Formula	Symmetry	Method	Volume of the conventional unit cell [Å³]	Number of formula units Z	Volume per atom [Å³]
MgAg2Zn	Fm-3m	r2SCAN	264.8	4	16.55